Computed values

r2SCAN with HSE06 band edges run on LiBeN [P21/c], interstitial N finished: ZPL (h⁺ capture at q = -1) = 2.00 eV, E_rel (h⁺ capture at q = -1) = 0.87 eV, average phonon energy for hole capture in charge state -1 = 82 meV, lower bound on the Huang–Rhys factor S for hole capture in charge state -1 = 10.6, classical activation barrier to radiationless hole capture at a centre of charge -1 = 0.37 eV, emission peak energy for radiative hole capture in charge state -1 = 1.14 eV
r2SCAN with HSE06 band edges run on V2Bi4O11 [Cm], Ce-for-Bi substitution, Wyck. 4b, frac. coords. 0 0.16 0 (remark: The perfect crystal gains by a distortion that a defect or a carrier set off in another calculation, so it is probably unstable at 0 K, and these numbers are for the undistorted form) finished: ZPL (h⁺ capture at q = 0) = 2.05 eV, E_rel (h⁺ capture at q = 0) = 0.71 eV, average phonon energy for hole capture in charge state 0 = 57 meV, classical activation barrier to radiationless hole capture at a centre of charge 0 = 0.63 eV, emission peak energy for radiative hole capture in charge state 0 = 1.34 eV, emission linewidth at 300 K for hole capture by the 0 charge state = 0.53 eV
r2SCAN+rVV10 with HSE06 band edges run on antifluorite potassium hexachloroplatinate, strontium-on-potassium substitution (Sr_{K}) (remark: further charges may be stable) finished: ZPL (h⁺ capture at q = 0) = 2.15 eV, E_rel (h⁺ capture at q = 0) = 0.96 eV, average phonon energy for hole capture in charge state 0 = 26 meV, lower bound on the Huang–Rhys factor S for hole capture in charge state 0 = 36.8, classical activation barrier to radiationless hole capture at a centre of charge 0 = 0.37 eV, emission peak energy for radiative hole capture in charge state 0 = 1.19 eV
HSE06 run on monoclinic zirconia, interstitial chromium (Cr_{i}) (remark: further charges may be stable) finished: ZPL of the conduction-band-to-defect transition (initial charge state +3) = 3.05 eV, Franck–Condon shift for electron capture at charge +3 = 1.51 eV, mean phonon energy of the q → q − 1 electron-capture transition with q = +3 = 56 meV, lower bound on the Huang–Rhys factor S for electron capture in charge state +3 = 26.9, classical energy barrier to non-radiative electron capture by the defect in charge state +3 = 0.39 eV, luminescence peak if a centre of charge +3 captures an electron radiatively = 1.54 eV
r2SCAN with HSE06 band edges run on Sr2Sc2B4O11 [P-1], magnesium-on-scandium substitution (Mg_{Sc}) (remark: further charges may be stable) finished: ZPL of the conduction-band-to-defect transition (initial charge state 0) = 4.75 eV, Franck–Condon shift for electron capture at charge 0 = 1.26 eV, mean phonon energy of the q → q − 1 electron-capture transition with q = 0 = 96 meV, lower bound on the Huang–Rhys factor S for electron capture in charge state 0 = 13.1, classical energy barrier to non-radiative electron capture by the defect in charge state 0 = 2.41 eV, luminescence peak if a centre of charge 0 captures an electron radiatively = 3.49 eV
r2SCAN with HSE06 band edges run on VCa2O4Cl [Pbcm], fluorine-on-oxygen substitution (F_{O}), site 8e at 0.21 0.57 0.03 (remark: further charges may be stable) finished: ZPL (h⁺ capture at q = 0) = 3.11 eV, E_rel (h⁺ capture at q = 0) = 1.26 eV, average phonon energy for hole capture in charge state 0 = 64 meV, lower bound on the Huang–Rhys factor S for hole capture in charge state 0 = 19.6, emission peak energy for radiative hole capture in charge state 0 = 1.85 eV
r2SCAN+rVV10 with HSE06 band edges run on Cs3AsS4 [Pnma], As on S's site, site 8d at 0.17 0.59 0.96 finished: ZPL (h⁺ capture at q = -1) = 2.19 eV, E_rel (h⁺ capture at q = -1) = 0.48 eV, average phonon energy for hole capture in charge state -1 = 31 meV, lower bound on the Huang–Rhys factor S for hole capture in charge state -1 = 15.9, classical activation barrier to radiationless hole capture at a centre of charge -1 = 1.49 eV, emission peak energy for radiative hole capture in charge state -1 = 1.70 eV
r2SCAN+rVV10 with HSE06 band edges run on SnGeS3 [P21/c], Sb on Sn's site (remark: further charges may be stable) finished: ZPL of the conduction-band-to-defect transition (initial charge state -2) = 1.10 eV, Franck–Condon shift for electron capture at charge -2 = 0.65 eV, mean phonon energy of the q → q − 1 electron-capture transition with q = -2 = 23 meV, lower bound on the Huang–Rhys factor S for electron capture in charge state -2 = 27.8, classical energy barrier to non-radiative electron capture by the defect in charge state -2 = 0.08 eV
r2SCAN+rVV10 with HSE06 band edges run on dehydroxylated pyrophyllite (Al2Si4O11) [P-1], F on O's site, site 1a at 0 0 0 (remark: further charges may be stable) finished: ZPL (h⁺ capture at q = -1) = 4.76 eV, E_rel (h⁺ capture at q = -1) = 1.81 eV, average phonon energy for hole capture in charge state -1 = 64 meV, lower bound on the Huang–Rhys factor S for hole capture in charge state -1 = 28.1, classical activation barrier to radiationless hole capture at a centre of charge -1 = 1.20 eV, emission peak energy for radiative hole capture in charge state -1 = 2.95 eV
r2SCAN with HSE06 band edges run on InMg2CuS4 [I-42m], nickel-on-magnesium substitution (Ni_{Mg}) (remark: further charges may be stable) finished: ZPL of the conduction-band-to-defect transition (initial charge state +1) = 1.77 eV, Franck–Condon shift for electron capture at charge +1 = 0.22 eV, mean phonon energy of the q → q − 1 electron-capture transition with q = +1 = 30 meV, lower bound on the Huang–Rhys factor S for electron capture in charge state +1 = 7.3, classical energy barrier to non-radiative electron capture by the defect in charge state +1 = 2.75 eV, luminescence peak if a centre of charge +1 captures an electron radiatively = 1.55 eV
r2SCAN with HSE06 band edges run on Zn3Se2S [Cc], S vacancy finished: ZPL of the conduction-band-to-defect transition (initial charge state +1) = 1.76 eV, Franck–Condon shift for electron capture at charge +1 = 1.24 eV, mean phonon energy of the q → q − 1 electron-capture transition with q = +1 = 12 meV, lower bound on the Huang–Rhys factor S for electron capture in charge state +1 = 108.2, classical energy barrier to non-radiative electron capture by the defect in charge state +1 = 0.05 eV
r2SCAN with HSE06 band edges run on monosodium phosphoramidate (NaPO3NH3) [P63], missing oxygen atom (v_{O}) (remark: further charges may be stable) finished: ZPL of the conduction-band-to-defect transition (initial charge state +1) = 4.74 eV, Franck–Condon shift for electron capture at charge +1 = 1.62 eV, mean phonon energy of the q → q − 1 electron-capture transition with q = +1 = 109 meV, lower bound on the Huang–Rhys factor S for electron capture in charge state +1 = 14.8, classical energy barrier to non-radiative electron capture by the defect in charge state +1 = 1.51 eV, luminescence peak if a centre of charge +1 captures an electron radiatively = 3.12 eV
r2SCAN+rVV10 with HSE06 band edges run on BiAl2Sb [I-42d], oxygen-on-antimony substitution (O_{Sb}) finished: ZPL of the conduction-band-to-defect transition (initial charge state +1) = 0.72 eV, Franck–Condon shift for electron capture at charge +1 = 0.29 eV, mean phonon energy of the q → q − 1 electron-capture transition with q = +1 = 17 meV, lower bound on the Huang–Rhys factor S for electron capture in charge state +1 = 17.1, classical energy barrier to non-radiative electron capture by the defect in charge state +1 = 0.15 eV, luminescence peak if a centre of charge +1 captures an electron radiatively = 0.42 eV
r2SCAN+rVV10 with HSE06 band edges run on AgRb2As3Se6 [P21/c], silver-on-arsenic antisite (Ag_{As}), site 4e at 0.28 0.09 0.65 finished: ZPL (h⁺ capture at q = -2) = 1.14 eV, E_rel (h⁺ capture at q = -2) = 0.23 eV, average phonon energy for hole capture in charge state -2 = 15 meV, lower bound on the Huang–Rhys factor S for hole capture in charge state -2 = 16.0, classical activation barrier to radiationless hole capture at a centre of charge -2 = 0.88 eV, emission peak energy for radiative hole capture in charge state -2 = 0.91 eV